Formula  Symmetry  Functional  Result
NaLi2Fe(CO3)(PO4)  P21  r2SCAN+U  electron DOS effective mass 25 m0; effective density of states in the conduction band at 300 K 3.1e+21 cm^-3; separation between the lowest conduction band and the next one of the same spin 0.00 eV; mh* 13 m0; valence band DOS mass 14 m0; effective DOS Nv (T = 300 K) 1.4e+21 cm^-3
BiCu2VO6  P-1  r2SCAN  electron DOS effective mass 5.0 m0; effective density of states in the conduction band at 300 K 2.8e+20 cm^-3; separation between the lowest conduction band and the next one of the same spin 0.00 eV; spin splitting between the conduction band edges 0.00 eV; mh* 4.0 m0; valence band DOS mass 3.2 m0